DFT results

DFT-r2SCAN gives Ca2Cu [Pnma] a ΔHf of 0.0 eV per atom.
PBEsol+SOC predicts that Pd2LaSrP2 [No. 164] (remark: doubtful: it includes the strain energy of another functional's geometry) has a ΔHf of -1.2 eV per atom.
PET-MAD-S 1.6 (machine-learned potential) gives Al2GaB2As5 [No. 160] a ΔHf of -0.2 eV per atom.
DFT-r2SCAN gives SnAuNi [No. 62] a ΔHf of -0.1 eV per atom.
PBEsol+D3(BJ) predicts that AlCsC2O6 [No. 148] has a ΔHf of -2.1 eV per atom.
DFT-r2SCAN predicts that VWRhPt [Pmmm] has a ΔHf of -0.4 eV per atom.
DFT-r2SCAN gives Ga2CuPt2MnTi2 [No. 115] a ΔHf of -0.6 eV per atom.
r2SCAN+rVV10 predicts that Cu2K2Br5 [No. 46] has a ΔHf of -1.1 eV per atom.
DFT-r2SCAN gives Ta3HfCu3O12 [No. 161] a ΔHf of -2.4 eV per atom.
r2SCAN+rVV10 gives Hg3Rb2I8 [No. 8] a ΔHf of -0.8 eV per atom.
DFT-r2SCAN predicts that Hf5ZnSb3 [P63/mcm] has a ΔHf of -0.6 eV per atom.
DFT-r2SCAN gives AgY7S5 [No. 63] a ΔHf of -1.8 eV per atom.